DyPdBi (F-43m) | SevenNet-l3i5 (machine-learned potential) (remark: not the ground state) | unit cell volume 304.8 Å³ | number of formula units Z 4
TaKO3 (No. 221) | BLYP | unit cell volume (Z = 1) 66.76 Å³ | volume per atom 13.35 Å³